[DFT-PBEsol] Co5Al3 (Cmmm): unit cell volume = 177.0 Å³, number of formula units Z = 2
[DFT-r2SCAN] ZrV3O6 (R-3): unit cell volume (hexagonal axes) = 721.1 Å³, number of formula units Z = 6
[r2SCAN+U] Cr₂O₁₁Te₄ (P2₁/c): conventional cell volume (Z = 2) = 514.8 Å³
[DFT-PBEsol] Bi₃In₅ (I4/mcm): cell volume V = 892.8 Å³, number of atoms in the cell = 32, volume per atom = 27.90 Å³
[optB86b-vdW] BiBr (P3̄m1): cell volume V (Z = 6) = 547.3 Å³
[SevenNet-0 (machine-learned potential)] BaCaHgSb2 (Cmc21): conventional cell volume = 682.6 Å³, number of formula units Z = 4
[PET-MAD-S 1.6 (machine-learned potential)] AlB₂N₃ (Cm): unit cell volume = 107.1 Å³, number of atoms in the cell = 12, volume per atom = 8.926 Å³
[SevenNet-l3i5 (machine-learned potential)] ordered Ba₀.₅Ca₀.₅FI (R3m): unit-cell volume (hexagonal axes) = 559.2 Å³, number of atoms in the cell = 18
[r2SCAN+rVV10+SOC] C₂Nb₃P₂Zr (P3m1): volume of the conventional unit cell (Z = 1) = 112.3 Å³
[rVV10] NbVN2 (P-6m2): unit-cell volume (4 atoms) = 40.35 Å³
[PET-OMat-S (machine-learned potential)] As₄HgSSb₄ (R3m) (remark: doubtful: it relaxed to a cell whose proportions differ from the given one's by over 8%): volume of the conventional unit cell (hexagonal axes) = 1079 Å³, number of formula units Z = 3, volume per atom = 35.97 Å³
[DFT-PBEsol] CdHgO2 (P63/mmc): cell volume = 129.9 Å³, number of formula units Z = 2